Calculated properties

lanthanum aluminum germanide (LaAlGe) (P63/mmc) was studied in r2SCAN, where its absorption of a small sphere in water (400 to 700 nm) equals 18 μm²/μm³ and its absorption of a small sphere in water (700 to 1350 nm) equals 5.3 μm²/μm³.